DFT results

Formula; Space group; Method; Remark; Energy of formation [eV/atom]
monoclinic SiH₃F; P2₁/c, monoclinic; rMS-RPBEl; doubtful: it includes the strain energy of another functional's geometry; -0.7